When trigonal WNbGeC3 in P3m1 is calculated with PET-MAD-S 1.6 (machine-learned potential), the lowest zone-centre optic mode frequency (negative when imaginary) is 90.40 1/cm.

We ran r2SCAN+rVV10 on monoclinic SnMnS4 in P2/m (+1.5% shear strain between [010] and [001]) and found that its lowest zone-centre optic mode frequency (negative when imaginary) is 106.0 1/cm.

When orthorhombic ordered In0.25Ga0.5Al0.25As in Pmm2 (+1.6% biaxial strain in the (001) plane) is calculated with HSE06, the lowest zone-centre optic mode frequency (negative when imaginary) is 59.29 1/cm.

We ran SevenNet-0 (machine-learned potential) on L12 FePt3 in Pm-3m (remark: not the ground state) and found that its lowest zone-centre optic mode frequency (negative when imaginary) is 72.16 1/cm.

We ran r²SCAN on tetragonal Co2KAs2 in I4/mmm and found that its lowest zone-centre optic mode frequency (negative when imaginary) is 113.3 1/cm, its ρph(300 K) in the ab plane is 16.61 μΩ cm, its phonon contribution to the c-axis resistivity at 300 K is 116.0 μΩ cm, its EPC constant λ is 0.211 and its electron MFP at 300 K is 10.75 nm.

We ran MACE-MPA-0+D3(BJ) (machine-learned potential) on rhombohedral ZrOHI in R-3m and found that its lowest zone-centre optic mode frequency (negative when imaginary) is 48.53 1/cm.

When orthorhombic cobalt monoboride in Pnma (+3% biaxial strain in the (010) plane) is calculated with r²SCAN, the lowest zone-centre optic mode frequency (negative when imaginary) is 173.5 1/cm.

When W2SnS3Se3 in Cm (+1.6% biaxial strain in the (001) plane, other dimensions held) is calculated with PET-OMat-S+D3(BJ) (machine-learned potential), the lowest zone-centre optic mode frequency (negative when imaginary) is 50.64 1/cm.